First-principles data

Calculations on WMo2O6 (P42/mnm) with r2SCAN+U yield a cell volume (Z = 2) of 213.7 Å³ and a volume per atom of 11.87 Å³.

With r2SCAN, we obtain for KHgCd (Ima2) a cell volume of 373.7 Å³, a number of atoms in the cell of 12 and a volume per atom of 31.14 Å³.

Calculations on FeNi3B2 (Fmm2) with PET-OMat-S (machine-learned potential) (remark: not the ground state) yield a cell volume of 211.4 Å³ and a number of formula units Z of 4.

With PBE+D3(BJ), we obtain for BiSb3Se3Te3 (Cm) a cell volume of 586.1 Å³ and a number of atoms in the cell of 20.

With PBEsol, we obtain for HfMoN2 (P4/mmm) a cell volume (4 atoms) of 42.47 Å³.

With SevenNet-l3i5 (machine-learned potential), we obtain for Ag2Cu7 (P-31m) a cell volume of 120.2 Å³ and a number of atoms in the cell of 9.

Calculations on CuFeS4 (P2_1/c) with r2SCAN yield a cell volume of 175.0 Å³, a number of formula units Z of 2 and a volume per atom of 14.58 Å³.

Calculations on NaVO2 (P3m1) with r2SCAN yield a cell volume of 82.96 Å³ and a number of atoms in the cell of 8.

With rVV10, we obtain for LaLu2F3At6 (Cm) a cell volume of 735.0 Å³, a number of atoms in the cell of 24 and a volume per atom of 30.62 Å³.

With PBE, we obtain for rutile (TiO2) a cell volume of 63.95 Å³ and a number of formula units Z of 2.

With PBEsol, we obtain for ordered Sc0.375Ga0.625N (I-4m2) a cell volume (32 atoms) of 398.2 Å³ and a volume per atom of 12.45 Å³.

Calculations on COTe (R3m) with PET-MAD-S 1.6+D3(BJ) (machine-learned potential) yield a cell volume (hexagonal axes, Z = 3) of 251.0 Å³.